DFT results

- CsRb3H4 [Pm-3m, #221]: PBEsol formation energy -0.18 eV per atom
- PuNiSi3 [I4mm, #107]: r²SCAN formation energy -0.61 eV per atom
- La6Pd7Bi6 [C222, #21]: r²SCAN formation energy -1.02 eV per atom
- LuUO4 [R-3m, #166]: r²SCAN+rVV10 formation energy -3.79 eV per atom